orthorhombic lead hafnate (space group Pbam, no. 55) | PBE+D3 | cell volume V: 566.0 Å³ | number of formula units Z: 8
CoRh₉ (space group C2/m, no. 12) | r2SCAN | volume of the unit cell: 270.2 Å³ | number of formula units Z: 2 | volume per atom: 13.51 Å³